Calculated properties

Crystal & Symmetry & Theory & ρλ along the worst axis [×10⁻¹⁶ Ω m²] \\
\hline
hexagonal NiS$_{6}$Ta$_{3}$ & P6$_{3}$22 & DFT-r2SCAN & 379 \\
monoclinic La$_{3}$Pt$_{5}$ & C2/m & DFT-r2SCAN & 42.3 \\